Calculated properties

Compound  Space group  Method  Result
CsAgCuF6  C2/c  r2SCAN meta-GGA  maximal altermagnetic spin-splitting energy 0.16 eV; average altermagnetic spin splitting 0.036 eV; energy by which the lowest altermagnetic ordering is favored over its best non-AM competitor 43.9 meV per magnetic atom
double perovskite Mn2ScSbO6  -  r2SCAN+rVV10  maximal altermagnetic spin-splitting energy 0.09 eV; average altermagnetic spin splitting 0.017 eV; energy by which the lowest altermagnetic ordering is favored over its best non-AM competitor 4.2 meV per magnetic atom
CsAg2F5  C2/c  r2SCAN+rVV10  maximal altermagnetic spin-splitting energy 0.25 eV; average altermagnetic spin splitting 0.039 eV; energy by which the lowest altermagnetic ordering is favored over its best non-AM competitor 4.3 meV per magnetic atom
CoF3  C2/c  r2SCAN+U  maximal altermagnetic spin-splitting energy 0.26 eV; average altermagnetic spin splitting 0.056 eV; energy by which the lowest altermagnetic ordering is favored over its best non-AM competitor 29.5 meV per magnetic atom
TlCuFe2Se4  P4122  r2SCAN+rVV10  maximal altermagnetic spin-splitting energy 0.26 eV; average altermagnetic spin splitting 0.049 eV; energy by which the lowest altermagnetic ordering is favored over its best non-AM competitor 0.4 meV per magnetic atom
CuMn2Ge2O6(OH)4  P2_1/c  r2SCAN meta-GGA  maximal altermagnetic spin-splitting energy 0.49 eV; average altermagnetic spin splitting 0.163 eV; energy by which the lowest altermagnetic ordering is favored over its best non-AM competitor 1.7 meV per magnetic atom
calcite-type FeBO3  R-3c  r2SCAN meta-GGA  maximal altermagnetic spin-splitting energy 0.39 eV; average altermagnetic spin splitting 0.067 eV; energy by which the lowest altermagnetic ordering is favored over its best non-AM competitor 53.3 meV per magnetic atom
VReBr6  P4_2/m  r2SCAN+U+rVV10  maximal altermagnetic spin-splitting energy 0.38 eV; average altermagnetic spin splitting 0.105 eV; energy by which the lowest altermagnetic ordering is favored over its best non-AM competitor 1.1 meV per magnetic atom
CrF3  P4_2/mnm  r2SCAN+U  maximal altermagnetic spin-splitting energy 0.12 eV; average altermagnetic spin splitting 0.016 eV; energy by which the lowest altermagnetic ordering is favored over its best non-AM competitor 3.9 meV per magnetic atom
CoBrCl  Pna2_1  r2SCAN+U+rVV10  maximal altermagnetic spin-splitting energy 0.17 eV; average altermagnetic spin splitting 0.026 eV; energy by which the lowest altermagnetic ordering is favored over its best non-AM competitor 4.9 meV per magnetic atom
Ba3MgMn2O6  C2  r2SCAN meta-GGA  maximal altermagnetic spin-splitting energy 0.13 eV; average altermagnetic spin splitting 0.030 eV; energy by which the lowest altermagnetic ordering is favored over its best non-AM competitor 3.4 meV per magnetic atom
MnFeVO6  P2_1  r2SCAN+U  maximal altermagnetic spin-splitting energy 0.35 eV; average altermagnetic spin splitting 0.080 eV; energy by which the lowest altermagnetic ordering is favored over its best non-AM competitor 4.7 meV per magnetic atom
BaFe2S4  I422  r2SCAN meta-GGA  maximal altermagnetic spin-splitting energy 0.34 eV; average altermagnetic spin splitting 0.024 eV; energy by which the lowest altermagnetic ordering is favored over its best non-AM competitor 11.6 meV per magnetic atom
Fe3(PO4)2F2  C2  r2SCAN+U  maximal altermagnetic spin-splitting energy 0.43 eV; average altermagnetic spin splitting 0.072 eV; energy by which the lowest altermagnetic ordering is favored over its best non-AM competitor 5.3 meV per magnetic atom
MnGeO3  Pnma  r2SCAN meta-GGA  maximal altermagnetic spin-splitting energy 0.11 eV; average altermagnetic spin splitting 0.013 eV; energy by which the lowest altermagnetic ordering is favored over its best non-AM competitor 7.6 meV per magnetic atom
CuCl2  I-42d  r2SCAN meta-GGA  maximal altermagnetic spin-splitting energy 0.13 eV; energy by which the lowest altermagnetic ordering is favored over its best non-AM competitor 6.5 meV per magnetic atom
MnIBr  Pmn2_1  r2SCAN meta-GGA  maximal altermagnetic spin-splitting energy 0.25 eV; average altermagnetic spin splitting 0.061 eV; energy by which the lowest altermagnetic ordering is favored over its best non-AM competitor 15.7 meV per magnetic atom
Mn2VS3  P6_3/mcm  r2SCAN meta-GGA  maximal altermagnetic spin-splitting energy 0.60 eV; average altermagnetic spin splitting 0.047 eV; energy by which the lowest altermagnetic ordering is favored over its best non-AM competitor 23.7 meV per magnetic atom
FeCO3  C2/c  r2SCAN+U  maximal altermagnetic spin-splitting energy 0.11 eV; average altermagnetic spin splitting 0.025 eV; energy by which the lowest altermagnetic ordering is favored over its best non-AM competitor 0.8 meV per magnetic atom
BaTbCuO2(BO3)  P4bm  r2SCAN meta-GGA  maximal altermagnetic spin-splitting energy 0.05 eV; average altermagnetic spin splitting 0.015 eV; energy by which the lowest altermagnetic ordering is favored over its best non-AM competitor 0.0 meV per magnetic atom
NaPrTc2O6  R32  r2SCAN meta-GGA  maximal altermagnetic spin-splitting energy 0.11 eV; energy by which the lowest altermagnetic ordering is favored over its best non-AM competitor 77.1 meV per magnetic atom
AlV2O4  I4_1md  r2SCAN+U  maximal altermagnetic spin-splitting energy 0.33 eV; average altermagnetic spin splitting 0.054 eV
Fe2VO5  Cc  r2SCAN+U  maximal altermagnetic spin-splitting energy 0.19 eV; average altermagnetic spin splitting 0.026 eV; energy by which the lowest altermagnetic ordering is favored over its best non-AM competitor 29.1 meV per magnetic atom
FeAsO4  I4_1md  r2SCAN+U  maximal altermagnetic spin-splitting energy 0.69 eV; average altermagnetic spin splitting 0.140 eV; energy by which the lowest altermagnetic ordering is favored over its best non-AM competitor 8.0 meV per magnetic atom